First-principles data

compound	space group	case	theory	remark	result	lab value
2H-tungsten ditelluride	-	temperature: 900, bands: hse06, carriers: electrons, doping: 19	strained cells' stresses (r²SCAN+rVV10)	-	longitudinal modulus M passed to AMSET 84 GPa	-
TaPtPd4	P2/m	-	PBEsol	-	DOS near E_F (about ±0.4 eV) 0.611 states/eV per atom; highest Γ-point phonon frequency of the simulation cell 220.8 cm-1	-
LaYCu4	F-43m	-	HSE06	doubtful: it includes the strain energy of another functional's geometry	E_form -0.04 eV/atom	-
NiGa2SnO6	R3	-	r²SCAN+U	-	closest Ga–O contact distance 1.91 Å; closest Sn–O contact distance 2.03 Å; closest Ni–O contact distance 2.06 Å	-
ordered CdS0.2Se0.8	I-4	-	PET-OMat-S (machine-learned potential)	-	G_VRH 15.56 GPa; Young's modulus (Voigt–Reuss–Hill average) 41.91 GPa; second-order elastic constant C11 62.63 GPa; second-order elastic constant C12 34.73 GPa; second-order elastic constant C13 39.62 GPa; second-order elastic constant C33 57.77 GPa	-
Li2YPO	P4/mmm	-	HSE06	-	calculated smallest valence-to-conduction band separation at the same k-point 0.56 eV; calculated band gap including spin-orbit coupling 0.52 eV; calculated lowest direct bandgap including spin-orbit interaction 0.52 eV	-
W5Cr	Cmmm	-	r²SCAN	-	ω_p 5.77 eV; Fermi velocity v_F (rms) 6.64 ×10⁵ m/s; ρλ 10.4 ×10⁻¹⁶ Ω m²; plasma frequency along the direction where it is lowest 5.68 eV; ħω_p (max) 5.86 eV; product of resistivity and electron mean free path along the most favourable axis 9.89 ×10⁻¹⁶ Ω m²	-
Be2Ge2As3P	C2	-	r²SCAN	-	closest Be–P contact distance 2.18 Å; closest Be–As contact distance 2.25 Å; closest Ge–P contact distance 2.35 Å	-
alpha-VO(TeO3)	-	-	r²SCAN+U	-	mean vibrational wavenumber of the V sublattice 326 cm-1; mean vibrational wavenumber of the Te sublattice 183 cm-1; mean vibrational wavenumber of the O sublattice 438 cm-1	-
dithallium tritelluride (Tl2Te3)	C2/m	substitutional Se on the Te site (4-fold site), on 1 of 18 sublattice sites	r²SCAN	doubtful	ΔE_sub 0.23 eV	-
Tl4MnI7	P21/m	-	r²SCAN+U+rVV10	-	D(E_F) with spin-orbit interaction 0.25 per eV per atom	-
CuCo2Br6	C2/c	-	r²SCAN+U+rVV10	-	formation energy relative to the convex hull 79 meV atom⁻¹; mass per unit volume 4.39 g/cm³	-
La2Fe2S5	Cmc2_1	-	r²SCAN and PBEsol+U	-	position of the strongest infrared absorption band 213 cm-1; integrated IR intensity (strongest peak) 780 km/mol; total intensity of the IR-active modes 4585 km/mol	-
TaN (10-10) (P-62m)/Ba3P2O8 (01-15)	-	-	r²SCAN+rVV10 with HSE06 band edges	this method failed a lab check: a barrier's change between two metals on one substrate	n-type SBH 2.60 eV; p-type SBH 4.45 eV	-
Cs3PSe4	Pnma	-	r²SCAN+rVV10	-	formation energy relative to the convex hull 0.0 meV atom⁻¹; cohesive energy 3.19 eV/atom; mass per unit volume 4.23 g/cm³	-
KCuNpS3(001) slab	Cmcm	S termination above Np, from the bulk band edges	r²SCAN	-	E_vac − E_VBM 5.31 eV	-
Y6InAl5	Immm	-	r²SCAN	-	hyperbolic window width 0.00 eV; mean imaginary dielectric constant ε₂ due to interband transitions at wavelengths of 800 to 2500 nm 22	-
ScAlB4	P6/mmm	1/1 superlattice	r²SCAN	-	DOS near E_F (about ±0.4 eV) 0.177 states/eV per atom; isotropically averaged Drude plasma energy 5.896 eV; in-plane Drude plasma frequency 5.135 eV; free-carrier plasma energy in the c direction 7.181 eV; product of resistivity and electron mean free path, averaged over directions 11.93 10⁻¹⁶ Ω m²; basal-plane ρλ 15.69 10⁻¹⁶ Ω m²	-
Ca4SiAs	P4/mmm	-	r²SCAN	-	Re(ε) at 633 nm 8.2; imaginary part of the dielectric function at 633 nm 4.3	-
ZnMnAsO6	P-31c	T/K = 300	r²SCAN+U	metallic, and in good metals electrons carry most of the heat; the lattice part leaves out scattering by electrons, so may be too high	phonon thermal conductivity in the a direction inside one 100 nm grain 4.7 W/(m·K); b-axis lattice thermal conductivity of a single 100 nm grain 4.7 W/(m·K); c-axis lattice thermal conductivity of a single 100 nm grain 3.1 W/(m·K)	-
tungsten digermanide (WGe2)	I4/mmm	under biaxial strain of +2% in the (001) plane	vdW-DF	-	lowest optical-branch frequency at the BZ center (negative for an imaginary mode) 144.2 cm-1	-
V2S3	P-1	(001) surface, ending in half a plane of S over V, 2 S, 2 V, 2 S, V, 2 S and V	r²SCAN	-	direction-averaged surface stress (tensile positive) 0.0 N/m	-
A-type Y2O3	P-3m1	O vacancy, site 1a at 0 0 0	r²SCAN with HSE06 band edges	further charges may be stable	(0/2+) CTL above the VBM 4.27 eV; (0/2+) CTL below the CBM 1.48 eV	-
NH4(H2O2)F	Pnma	-	r²SCAN+rVV10	-	a-axis hole effective mass 32 m0	-
VRuCoSi3	Pmm2	-	WC	-	DOS near E_F (about ±0.2 eV) 0.530 states/eV per atom	-
Fe3CoPt2	P2/m	-	PBEsol+SOC	-	net magnetic moment μ 1.77 μ_B/atom	-
Sc6Ni2Sn	Immm	-	r²SCAN	-	unscreened intraband plasma energy 1.20 eV; lowest plasmon energy ħω_pl 13.72 eV; percentage of solar radiation absorbed by an opaque slab 46 %; visible transmittance T_vis at a film thickness of 10 nm 28 %; hyperbolic window width 0.00 eV; mean imaginary dielectric constant ε₂ due to interband transitions at wavelengths of 800 to 2500 nm 36	-
eta-Ti3N2(01-12) slab	R-3m	Ti termination above N, Ti and N	r²SCAN	-	specific surface energy 2.48 J/m2	-
Zn5Ga2Al4	C2/m	-	r²SCAN	-	ε″ (interband, 0.5 eV) 173; ε″ (interband, 0.75 eV) 137; ε″ (interband, 1 eV) 89; ε″ (interband, 1.25 eV) 72; ε″ (interband, 1.5 eV) 57; ε″ (interband, 2 eV) 31	-
orthorhombic lanthanum tantalate(100) slab	-	LaTaO4 termination above LaTaO4	r²SCAN	-	specific surface energy 1.18 J/m2	-
Na6HfO5	I4mm	-	r²SCAN shifted to the HSE06 gap	-	refractive index for 589 nm light polarised normal to the c axis 1.72; c-axis refractive index at 589 nm 1.71	-
CuCrS2	R3m	-	PBEsol	-	unit cell dimension a 3.466 Å; c lattice constant 18.17 Å; mass per unit volume 4.734 g/cm³; average nearest-neighbour interatomic distance 2.265 Å; shortest interatomic contact 2.186 Å	a = 3.483, c = 18.72 Å (rhombohedral)